Q: What does hybrid DFT (HSE06) give for Cu2BeS2 [C222]?
A: The volume of the conventional unit cell is 162.4 Å³ and the number of formula units Z is 2.

Task: estimate the SevenNet-l3i5 (machine-learned potential) result for tetragonal BaPbIrGe2 [I4mm].
Answer: volume of the conventional unit cell (Z = 2) 245.3 Å³

Task: estimate the r²SCAN+rVV10 result for orthorhombic NaSrAsS4 [Ama2].
Answer: volume of the conventional unit cell (28 atoms) 684.9 Å³

Q: What does r²SCAN+rVV10 give for tetragonal Tl2AuInSe4 [I4/mcm]?
A: The volume of the conventional unit cell (Z = 4) is 875.2 Å³ and the volume per atom is 27.35 Å³.

Task: estimate the DFT (r2SCAN) result for tetragonal NbCr8 [I4/mmm].
Answer: volume of the conventional unit cell 215.9 Å³ and number of formula units Z 2

Task: estimate the DFT (PBEsol) result for orthorhombic SrGa2Al [Pnma].
Answer: volume of the conventional unit cell 356.8 Å³ and number of formula units Z 4

Task: estimate the DFT (r2SCAN) result for KPtO6I [P312].
Answer: volume of the conventional unit cell (Z = 1) 140.1 Å³

Task: estimate the r²SCAN+rVV10 result for orthorhombic MgSn2Te3 [Fddd].
Answer: volume of the conventional unit cell (Z = 16) 2884 Å³

Task: estimate the rev-vdW-DF2 result for monoclinic AlB2N3 [Cm].
Answer: volume of the conventional unit cell 107.7 Å³, number of atoms in the cell 12 and volume per atom 8.976 Å³

Task: estimate the r²SCAN+rVV10+SOC result for tetragonal RuPb2 [P4_2/mnm].
Answer: volume of the conventional unit cell (6 atoms) 153.6 Å³

Q: What does DFT (r2SCAN) give for Sc2C [P-3m1]?
A: The volume of the conventional unit cell (Z = 1) is 54.09 Å³.

Q: What does DFT (r2SCAN) give for tetragonal MnCo4Ga5 [P4/mmm]?
A: The volume of the conventional unit cell (Z = 1) is 120.7 Å³.

Q: What does DFT (r2SCAN) give for Sr2TmTaO6 [P21/c]?
A: The volume of the conventional unit cell is 276.4 Å³ and the number of atoms in the cell is 20.

Q: What does AM05 give for B2 AgCd?
A: The volume of the conventional unit cell is 36.24 Å³, the number of atoms in the cell is 2 and the volume per atom is 18.12 Å³.

Q: What does SevenNet-0+D3(BJ) (machine-learned potential) give for monoclinic Mg8ZnCdO10 [C2/m]?
A: The volume of the conventional unit cell is 393.0 Å³ and the number of atoms in the cell is 40.

Q: What does SevenNet-0 (machine-learned potential) give for hexagonal Y2PdAs2 [P6_3mc]?
A: The volume of the conventional unit cell is 222.7 Å³ and the number of formula units Z is 2.